First-principles data

When CaWON2 in P1 is calculated with r2SCAN, the largest Pockels coefficient is 45.1 pm/V, the largest n3r is 1224 pm/V and the largest n3r over the permittivity along the field is 22.5 pm/V.
When Cu2InAlSeS3 in P1 is calculated with r2SCAN, the largest Pockels coefficient is 3.43 pm/V, the largest n3r is 68.8 pm/V and the largest n3r over the permittivity along the field is 6.97 pm/V.
We ran r2SCAN on Sn2IF3 in C2221 and found that its largest Pockels coefficient is 2.96 pm/V, its largest n3r is 26.4 pm/V and its largest n3r over the permittivity along the field is 0.65 pm/V.
When Cd2SeS in I-42d is calculated with r²SCAN and r²SCAN+rVV10, the largest Pockels coefficient is 4.05 pm/V, the largest n3r is 59.4 pm/V and the largest n3r over the permittivity along the field is 6.30 pm/V.